Simulation summary

- Mg2Au5Al (space group Pbam): DFT (r2SCAN) unscreened plasma energy of free electrons 6.99 eV, least unscreened plasma energy over polarisations 6.80 eV, plasmonic quality −ε1/ε2 at 633 nm 1.4, sunlight absorbed by an opaque piece 20 %, daylight through a 10 nm film 24 %, width of hyperbolic range 0.00 eV
- La2Au4ZnGe3 (space group P-4m2): DFT (r2SCAN) unscreened plasma energy of free electrons 4.42 eV, least unscreened plasma energy over polarisations 3.78 eV, lowest plasmon 12.79 eV, sunlight absorbed by an opaque piece 43 %, daylight through a 10 nm film 24 %, width of hyperbolic range 0.00 eV
- MgNbNi2 (space group P4/mmm): DFT (r2SCAN) unscreened plasma energy of free electrons 5.17 eV, least unscreened plasma energy over polarisations 4.22 eV, lowest plasmon 13.58 eV, plasmonic quality −ε1/ε2 at 633 nm 0.41, sunlight absorbed by an opaque piece 37 %, daylight through a 10 nm film 29 %
- TaFeRuGe (space group F-43m): DFT (r2SCAN) unscreened plasma energy of free electrons 2.61 eV, lowest plasmon 21.82 eV, sunlight absorbed by an opaque piece 50 %, daylight through a 10 nm film 22 %, mean interband ε2 from 800 to 2500 nm 25
- BaCuN (space group P4_2/mmc): DFT (r2SCAN) unscreened plasma energy of free electrons 1.56 eV, least unscreened plasma energy over polarisations 1.38 eV, lowest plasmon 0.65 eV, width of clear window above plasmon 0.10 eV, sunlight absorbed by an opaque piece 73 %, daylight through a 10 nm film 52 %
- Y3Mg3Pd2Al (space group P-62m): DFT (r2SCAN) unscreened plasma energy of free electrons 3.82 eV, least unscreened plasma energy over polarisations 2.66 eV, lowest plasmon 12.05 eV, plasmonic quality −ε1/ε2 at 633 nm 0.40, sunlight absorbed by an opaque piece 35 %, daylight through a 10 nm film 27 %
- Fe6CoAl (space group P4/mmm): DFT (r2SCAN) unscreened plasma energy of free electrons 5.51 eV, least unscreened plasma energy over polarisations 5.38 eV, lowest plasmon 16.74 eV, plasmonic quality −ε1/ε2 at 633 nm 0.17, sunlight absorbed by an opaque piece 37 %, daylight through a 10 nm film 24 %
- La4CuGe8 (space group Pmm2): DFT (r2SCAN) unscreened plasma energy of free electrons 3.59 eV, least unscreened plasma energy over polarisations 0.76 eV, lowest plasmon 13.88 eV, sunlight absorbed by an opaque piece 46 %, daylight through a 10 nm film 29 %, width of hyperbolic range 0.00 eV
- Ti2PtGa (space group P4/mmm): DFT (r2SCAN) unscreened plasma energy of free electrons 3.51 eV, least unscreened plasma energy over polarisations 2.80 eV, lowest plasmon 13.58 eV, plasmonic quality −ε1/ε2 at 633 nm 0.05, sunlight absorbed by an opaque piece 39 %, daylight through a 10 nm film 24 %
- Y2ScHfP4 (space group P2/m): DFT (r2SCAN) unscreened plasma energy of free electrons 4.23 eV, lowest plasmon 17.63 eV, sunlight absorbed by an opaque piece 60 %, daylight through a 10 nm film 38 %, width of hyperbolic range 0.00 eV, mean interband ε2 from 800 to 2500 nm 3.4
- La2Ni4CuSb3 (space group P-4m2): DFT (r2SCAN) unscreened plasma energy of free electrons 3.17 eV, least unscreened plasma energy over polarisations 1.88 eV, lowest plasmon 13.85 eV, sunlight absorbed by an opaque piece 49 %, daylight through a 10 nm film 32 %, width of hyperbolic range 0.00 eV
- Y2SiB3 (space group Fmmm): DFT (r2SCAN) unscreened plasma energy of free electrons 4.57 eV, least unscreened plasma energy over polarisations 4.11 eV, lowest plasmon 17.55 eV, sunlight absorbed by an opaque piece 53 %, daylight through a 10 nm film 30 %, width of hyperbolic range 0.00 eV